First-principles data

[r²SCAN+rVV10] La2CoC (Immm), (001) surface, ending in La over CoC: cleavage energy per unit area = 75.5 meV/Å^2, tensile surface stress τ averaged over in-plane directions = 0.4 N/m